DFT results

When Ta4CN3(10-10) surface (P63/mmc) is calculated with r²SCAN, the surface formation energy is 2.82 J/m^2.
When CsTe2O6(02-21) surface (R-3m) is calculated with r²SCAN, the surface formation energy is 0.71 J/m^2.
When the (001) surface of Fe11Rh5 (P4/mmm) is calculated with r²SCAN, the surface formation energy is 2.64 J/m^2.
When full-Heusler Ni2NbSn(110) surface (top layer Ni2NbSn, then Ni2NbSn) is calculated with r²SCAN, the surface formation energy is 1.45 J/m^2.
We ran GGA-PBEsol on the (100) surface of Na4GaI5 (C2/m) (19.7 Å film) and found that its surface formation energy is 0.30 J/m^2.
We ran GGA-PBEsol on La2Rh2Au(100) surface (P4/mbm) (film thickness 7.4 Å) and found that its surface formation energy is 1.27 J/m^2.
We ran HSE on the (010) surface of Sc3CoAg2 (Cmmm) (6.8 Å film) (remark: doubtful: it includes the strain energy of another functional's geometry) and found that its surface formation energy is 1.38 J/m^2.
We ran HISS on Y3Ru2Zn(110) surface (P4/mmm) (film thickness 9.6 Å) (remark: doubtful: it includes the strain energy of another functional's geometry) and found that its surface formation energy is 1.54 J/m^2.
We ran r²SCAN+rVV10 on ordered Cs2Te1.5S1.5(11-2) surface (P1) (remark: perhaps lowered by a distortion) and found that its surface formation energy is 0.30 J/m^2.
When Rb2Pb4O7(010) surface (P-1) is calculated with r²SCAN, the surface formation energy is 0.31 J/m^2.
We ran GGA-PBEsol on the (100) surface of ZrTi3Ge2 (I4mm) (5.6 Å film) and found that its surface formation energy is 2.22 J/m^2.
We ran r²SCAN+rVV10 on HfCoSi3(100) surface (Cmmm) (film thickness 7.6 Å) and found that its surface formation energy is 2.16 J/m^2.
When V2AuS4(100) surface (Imm2) (film thickness 4.7 Å) is calculated with r²SCAN, the surface formation energy is 0.98 J/m^2.
We ran r²SCAN on Ni5Pt2(001) surface (C2/m) (top layer a half layer of Ni, then Pt) and found that its surface formation energy is 2.28 J/m^2.
When TcNiSi2(100) surface (P21) (spin-restricted) is calculated with r²SCAN, the surface formation energy is 1.57 J/m^2.
When the (01-11) surface of Zr16Si4C5N15 (P3m1) is calculated with r²SCAN (remark: perhaps lowered by a distortion), the surface formation energy is 2.32 J/m^2.
When monoclinic MoO2(10-2) surface (P21/c) is calculated with r²SCAN, the surface formation energy is 1.77 J/m^2.
We ran r²SCAN+rVV10 on Cd(H2PO3)2·H2O(010) surface (P-1) (top layer H, then O) and found that its surface formation energy is 0.31 J/m^2.
When Ba3Ge2N2(001) surface (P21/m) (top layer BaGe, then N) is calculated with r²SCAN+rVV10, the surface formation energy is 0.91 J/m^2.
When MgCoNi(301) surface (Imma) is calculated with r²SCAN, the surface formation energy is 1.91 J/m^2.
We ran PET-OMAD-S (machine-learned potential) on V3Mo3Sb2(10-10) surface (R32) (film thickness 6.1 Å) and found that its surface formation energy is 2.26 J/m^2.
We ran r²SCAN on Y2IrO6(10-2) surface (P21/c) and found that its surface formation energy is 0.75 J/m^2.
When the (012) surface of MnFe3Ga (P21/m) is calculated with r²SCAN, the surface formation energy is 2.09 J/m^2.
We ran r²SCAN+U on NaBi2NbO6(100) surface (Pa-3) and found that its surface formation energy is 0.67 J/m^2.
When the (100) surface of MoAl (P4/nmm) (8.0 Å film) is calculated with GGA-PBEsol, the surface formation energy is 2.77 J/m^2.
When Na2Mg2NiH6(100) surface (Pnma) (top layer 2 H, then Na) is calculated with r²SCAN, the surface formation energy is 0.43 J/m^2.
We ran r²SCAN on Cu3GaSe3(20-1) surface (Cm) and found that its surface formation energy is 0.30 J/m^2.
When PrMn2Si2(001) surface (I4/mmm) (top layer a half layer of Pr, then Si) is calculated with r²SCAN, the surface formation energy is 1.56 J/m^2.
When the (001) surface of rock-salt SrS (Fm-3m) (14.9 Å film) is calculated with PET-OMat-S (machine-learned potential), the surface formation energy is 0.38 J/m^2.
When Mg2Zn3SSe4(010) surface (Cm) (film thickness 8.1 Å) is calculated with PET-OMat-S (machine-learned potential), the surface formation energy is 0.37 J/m^2.
We ran DFT-LDA on IrNiCu4(101) surface (P4/mmm) (film thickness 10.1 Å) (remark: doubtful: it includes the strain energy of another functional's geometry) and found that its surface formation energy is 2.28 J/m^2.
When Ti3TaC4(100) surface (Pm-3m) is calculated with r²SCAN, the surface formation energy is 1.75 J/m^2.